First-principles data

[r²SCAN] BrFSn (P21/c): incompressibility = 11 GPa
[GGA-PBEsol] CuLa2O2 (I4/mmm): cell volume per atom = 20.5 A^3/atom
[r²SCAN] Ag5La4Sr (P4/mmm): ρλ product along the least favorable axis = 23.6 ×10⁻¹⁶ Ω m²
[r2SCAN+rVV10 with HSE06 band edges] CdInAsS (R3m), O on As's site, in the growth that favours it most: formation energy at the VBM for charge state +1 = 0.69 eV, formation energy at the VBM for charge state 0 = 1.59 eV, formation energy at the VBM for charge state -1 = 3.19 eV
[r²SCAN] AlCa3N3 (Cmce): rms displacement of Ca along the a axis at 298 K = 0.092 Å, rms displacement of Ca along the b axis at 298 K = 0.089 Å, r.m.s. amplitude of thermal vibration of Ca along the c-axis at T = 298 K = 0.082 Å, rms displacement of Al along the a axis at 298 K = 0.070 Å, rms displacement of Al along the b axis at 298 K = 0.072 Å, r.m.s. amplitude of thermal vibration of Al along the c-axis at T = 298 K = 0.073 Å
[r²SCAN] AlAu4Cu5 (P-1): single-crystal elastic constant C24 = -6.0 GPa, single-crystal elastic constant C25 = 7.8 GPa, single-crystal elastic constant C26 = 12.5 GPa, single-crystal elastic constant C34 = -8.3 GPa, single-crystal elastic constant C35 = -16.3 GPa, single-crystal elastic constant C36 = 0.1 GPa
[GGA-PBEsol] Pd3Ti4V (P4/mmm), (110) surface, 8.1 Å film: surface energy = 2.10 J m⁻²
[r²SCAN] orthorhombic copper germanium selenide, Fe as a dilute alloying solute (remark: it replaces Ge): heat of solution ΔH_sol at the solubility limit = 0.21 eV, volume difference relative to the pure host = -5.4 Å³ per solute atom, magnetic moment m of the solute = 3.5 μ_B
[r²SCAN] Zr3TaCo8 (R3m): electric field gradient Vzz at Ta = -1.54 ×10²¹ V/m², tantalum electric field gradient (EFG) asymmetry parameter = 0.00, modulus of the tantalum nuclear quadrupole coupling e²Qq/h = 118 MHz, highest-frequency Ta NQR line = 25.3 MHz
[r2SCAN+rVV10] C3SY8 (R-3m): number of electrons per f.u. not assigned to any atom = 0.60
[r²SCAN] Ga4LaMg (P6/mmm): calculated E_gap = 0.00 eV
[r²SCAN] Y6SnSe2S3 (C2/m): Y 4d partial density of states at the Fermi level per eV per Y atom = 0.49, Sn 5s partial density of states at the Fermi level per eV per Sn atom = 0.002, Sn 5p partial density of states at the Fermi level per eV per Sn atom = 0.24, Se 4p partial density of states at the Fermi level per eV per Se atom = 0.060, S 3p partial density of states at the Fermi level per eV per S atom = 0.046